DFT results

compound	symmetry	method	frequency of the uppermost Cl NQR line [MHz]
Cs2NaSbCl6 double perovskite	Fm-3m	r2SCAN+rVV10	9.86